Computed values

Compound & Space group & Case & Method & Remark & Result \\
\hline
intermetallic Ba3Rh2Bi4 & C2/m, No. 12 & - & HSE06 hybrid DFT & - & theoretical band gap with SOC 0.00 eV \\
Ba2AlInO5 & Fmm2 & - & HSE06 hybrid DFT & doubtful: it includes the strain energy of another functional's geometry & alloy formation enthalpy from the I-42m parent compounds Ba2In2O5 and Ba2Al2O5 -3.250 meV per atom \\
magnesium scandium chromium selenide Mg2ScCr3Se8 & R-3m, No. 166 & - & r2SCAN meta-GGA & - & antiferromagnetic transition temperature 91 K; mean-field transition temperature TMF 181 K; Weiss temperature 162 K; total magnon bandwidth W_mag 52 meV; maximum magnon propagation speed 2.4 km s⁻¹; smallest spin wave velocity 1.5 km s⁻¹ \\
hexagonal FeInO3 & P63/mmc, No. 194 & (10-11) surface plane, terminated by a half layer of In, with 2 O beneath & r2SCAN+U & - & on-site magnetic moment μ of the outermost Fe atoms 3.67 Bohr magnetons \\
Bi2B9SeS8 & P-3m1, No. 164 & - & HSE06 hybrid DFT & - & theoretical bandgap energy 0.50 eV \\
BiTeAt & P3m1, No. 156 & - & r2SCAN+rVV10 & - & electric field gradient Vzz at At 33.6 ×10²¹ V/m²; asymmetry parameter of the electric field gradient at At 0.00 \\
Ca2PdPtSn4 & Amm2 & - & r2SCAN meta-GGA & - & palladium 4d occupation number per atom 9.4; DOS-weighted average of E − EF over occupied Pd 4d states -3.66 eV; platinum 5d occupation number per atom 9.1; DOS-weighted average of E − EF over occupied Pt 5d states -3.77 eV; tin 5s occupation number per atom 1.6; DOS-weighted average of E − EF over occupied Sn 5s states -7.55 eV \\
TaVO5 & P21/c & (10-1) surface, ending in O over O, O, V, V, O and TaO3, from the bulk band edges & r2SCAN meta-GGA & - & E_vac − E_VBM 9.17 eV \\
intermetallic BaBi2 & I4/mmm, No. 139 & - & r2SCAN, from the optical spectrum & - & Drude plasma energy ħω_p 5.81 eV \\
thallium bismuth sulfide TlBiS2 & R-3m, No. 166 & S self-interstitial, in the growth that favours it most & r2SCAN+rVV10 with HSE06 band edges & - & formation energy (EF = Eg/2) 1.02 eV \\
SrTaO3 & Pnma & - & r2SCAN meta-GGA & - & plasma energy 4.94 eV; rms Fermi velocity ⟨v_F²⟩^(1/2) 7.28 ×10⁵ m/s; resistivity–mean free path product (ρλ) 14.8 ×10⁻¹⁶ Ω m²; lowest plasma frequency ωp 4.91 eV; maximum plasma energy ħω_p 4.97 eV; ρλ product along the best axis 14.6 ×10⁻¹⁶ Ω m² \\
gold tin phosphide AuSnP2 & C2/m, No. 12 & - & r2SCAN meta-GGA & - & density of states at the Fermi level with spin-orbit coupling 0.24 per eV per atom \\